Computed values

TiOF (space group P4/mmm), element: Li
functional: r²SCAN
mean binding energy of lithium in the interstices: 0.73 eV/atom
average Li intercalation voltage: 0.73 V
volumetric swelling on lithium uptake: 38.0 %
ΔE vs. competing phases (Li-filled host): 270 meV/atom

SnSrNa2Se4 (space group Fmm2, orthorhombic)
functional: r2SCAN+rVV10
total magnetic moment per atom: 0.00 μB/atom

Sn3Ni2As3 (space group R-3, rhombohedral), spin polarization neglected
functional: r²SCAN
ΔEf: -0.15 eV/atom

LiMn2F5 (space group P-1)
functional: GGA-PBE
maximum on-site magnetic moment: 4.17 μB
μ_0M_s: 0.00 T
lowest energy among non-FM spin configurations, referenced to FM: -37 meV per magnetic atom

needle-like SrHfSe3 (space group Pnma)
functional: HSE
theoretical direct band gap: 0.88 eV

Cr8As3P (space group P4mm, tetragonal)
functional: r²SCAN
maximum on-site magnetic moment: 3.26 μB
μ_0M_s: 0.00 T
Fermi-level spin polarization magnitude: 4 %

spinel Sc2MgTe4
functional: HSE
theoretical band gap Eg: 1.16 eV

In2Ca3P4 (space group Pnnm, orthorhombic)
functional: r2SCAN+rVV10
m*_DOS,e: 0.72 m₀
smallest principal value of the conduction-band effective mass tensor: 0.16 m₀
electron effective mass in the heaviest direction: 1.69 m₀
vertical energy gap from the conduction band edge to the next band up: 0.08 eV
hole density-of-states effective mass: 0.44 m₀
smallest principal effective mass of holes: 0.18 m₀

LiRhZn2 (space group Fm-3m)
functional: r²SCAN
ΔEf: -0.42 eV/atom

FeHfSb (space group Pnma, orthorhombic)
functional: GGA-PBE
maximum on-site magnetic moment: 1.32 μB
μ_0M_s: 0.00 T
Fermi-level spin polarization magnitude: 0.0 %
lowest energy among non-FM spin configurations, referenced to FM: -26 meV per magnetic atom

rocksalt AgBr, under 2 GPa pressure
functional: HSE
theoretical direct gap Eg,dir: 3.929 eV
experimental value: AgBr (phase not stated) at ambient pressure: smallest direct gap = 4.44 eV (4.2 K, exciton peak plus binding energy, optical absorption)

hexagonal LiO, -3% (11-20) biaxial strain
functional: GGA-PBEsol
lowest q = 0 optical phonon frequency ν_opt (minus sign if imaginary): 143.5 cm⁻¹

BiI2Cl (space group Immm, orthorhombic)
functional: r2SCAN with spin-orbit coupling
r²SCAN spin-splitting energy ΔE at the VBM: 0.000 meV
Rashba parameter at the VBM (r2SCAN): 0.00 eV Å
CBM spin splitting (r2SCAN): 0.000 meV
r²SCAN conduction-band-edge Rashba constant: 0.00 eV Å
valley splitting Δv of the valence band edge at the r²SCAN level: 0.000 meV

Ga2CuIr (space group P4/mmm, tetragonal)
functional: r²SCAN
near-Fermi-level density of states (DOS, window half-width ≈ 0.2 eV): 0.352 states/eV per atom
Fermi velocity averaged over the Fermi surface: 4.863 10⁵ m/s
direction-averaged Drude plasma frequency: 4.806 eV
unscreened plasma energy in the basal plane: 4.373 eV
free-carrier plasma energy in the c direction: 5.571 eV
bulk resistivity × MFP, directional mean: 14.53 10⁻¹⁶ Ω m²

Ir4CeB4 (space group P42/n, tetragonal)
functional: GGA-PBE
maximum on-site magnetic moment: 0.51 μB
μ_0M_s: 0.00 T
Fermi-level spin polarization magnitude: 0.0 %
lowest energy among non-FM spin configurations, referenced to FM: -1 meV per magnetic atom

Mg3CdO4 (space group Pm, monoclinic)
functional: GGA-PBEsol
ΔEf: -2.27 eV/atom

SnNa2SeS2 (space group Cc, monoclinic)
functional: r²SCAN
ΔEf: -0.94 eV/atom

Sb2SeTe2 (space group R3m, rhombohedral), nanosheet, thickness of 2 layers
functional: PBE+D3(BJ)
cleavage energy: 0.50 J/m²

RuWTa2 (space group P4/mmm, tetragonal)
functional: r²SCAN
average volume per atom: 16.3 Å^3/atom

SnGe7S2Se6 (space group Pm)
functional: rev-vdW-DF2
average volume per atom: 23.4 Å^3/atom

CoO (space group P63/mmc, hexagonal)
functional: r2SCAN+U
μ_0M_s: 0.00 T
lowest energy among non-FM spin configurations, referenced to FM: -54 meV per magnetic atom

Ga3KGe (space group I4mm, tetragonal)
functional: r²SCAN
phonon-limited resistivity at 300 K along the most conductive direction (r2SCAN): 35.55 μΩ-cm
ratio of the largest to the smallest principal resistivity calculated with r2SCAN: 1.73
phonon contribution to the resistivity at 77 K (Ziman formula, r2SCAN meta-GGA): 7.85 μΩ-cm
temperature coefficient of resistivity (TCR) due to electron-phonon scattering at 300 K, calculated with r2SCAN: 0.35 % per K
r2SCAN Drude scattering time τ at 300 K: 9.4 fs
plasma energy ħω_p (r2SCAN): 3.54 eV

NiCoPt2 (space group Cmmm)
functional: vdW-DF-cx
near-Fermi-level density of states (DOS, window half-width ≈ 0.2 eV): 1.294 states/eV per atom
Fermi velocity averaged over the Fermi surface: 2.957 10⁵ m/s
DOS spin polarization near EF: -57.98 %
maximum spin magnetic moment on a single atom: 1.785 μB

MoTa2C3 (space group P-3m1)
functional: GGA-PBEsol
C33: 557.3 GPa
C44: 263.5 GPa
direction-averaged Drude plasma frequency: 6.336 eV
unscreened plasma energy in the basal plane: 6.313 eV
free-carrier plasma energy in the c direction: 6.381 eV
bulk resistivity × MFP, directional mean: 8.116 10⁻¹⁶ Ω m²